Computed values

r2SCAN+rVV10 gives monolayer MoSe2 on Ru(10-11) a unrelaxed work of separation of 1.49 J/m², a spacing of 2.27 Å, a work function of the contact of 5.08 eV and a change of vacuum level on adding the sheet of -0.493 eV.
r2SCAN+rVV10 predicts that 1L-WSi$_2$N$_4$ supported on VS$_2$ has a unrelaxed work of separation of 0.320 J/m², a spacing of 3.28 Å, a work function of the contact of 5.78 eV and a change of vacuum level on adding the sheet of -0.583 eV.
r2SCAN+rVV10 gives 1L-ZrS$_2$ supported on Hf (0001) (remark: the sheet didn't stay whole) a unrelaxed work of separation of 2.88 J/m², a spacing of 1.99 Å, a work function of the contact of 4.56 eV and a change of vacuum level on adding the sheet of 0.650 eV.
r2SCAN+rVV10 gives 1L-WSSe (Se side down) supported on TiN (100) a unrelaxed work of separation of 0.554 J/m², a spacing of 3.141 Å, a work function of the contact of 2.857 eV and a change of vacuum level on adding the sheet of 1.438 eV.
r2SCAN+rVV10 predicts that 1L-BiOBr supported on Ir (111) has a unrelaxed work of separation of 0.430 J/m², a spacing of 3.10 Å, a work function of the contact of 5.64 eV and a change of vacuum level on adding the sheet of -0.774 eV.
r2SCAN+rVV10 predicts that 1L-PdSe$_2$ supported on Nb$_2$CS$_2$ has a unrelaxed work of separation of 0.317 J/m², a spacing of 2.99 Å, a work function of the contact of 5.94 eV and a change of vacuum level on adding the sheet of -0.450 eV.
r2SCAN+rVV10 predicts that 1L-PtTe$_2$ supported on NbSe$_2$ has a unrelaxed work of separation of 0.360 J/m², a spacing of 3.24 Å, a work function of the contact of 5.81 eV and a change of vacuum level on adding the sheet of -0.958 eV.
r2SCAN+rVV10 gives monolayer HfSe2 on Sb(0001) a unrelaxed work of separation of 0.248 J/m², a spacing of 3.40 Å, a work function of the contact of 4.34 eV and a change of vacuum level on adding the sheet of 0.614 eV.
r2SCAN+rVV10 predicts that monolayer WSSe (S side down) on RhTe2 has a unrelaxed work of separation of 0.304 J/m², a spacing of 3.36 Å, a work function of the contact of 5.20 eV and a change of vacuum level on adding the sheet of -0.985 eV.
r2SCAN+rVV10 predicts that monolayer BiOBr on Nb(100) (remark: the sheet didn't stay whole) has a unrelaxed work of separation of 0.971 J/m², a spacing of 2.45 Å, a work function of the contact of 3.723 eV and a change of vacuum level on adding the sheet of 0.398 eV.
r2SCAN+rVV10 predicts that 1L-ZrNCl supported on Td-MoTe$_2$ has a unrelaxed work of separation of 0.250 J/m², a spacing of 3.20 Å, a work function of the contact of 4.77 eV and a change of vacuum level on adding the sheet of 0.0317 eV.
r2SCAN+rVV10 predicts that 1L-phosphorene supported on Ta$_2$Se has a unrelaxed work of separation of 0.362 J/m², a spacing of 3.325 Å, a work function of the contact of 3.760 eV and a change of vacuum level on adding the sheet of 0.514 eV.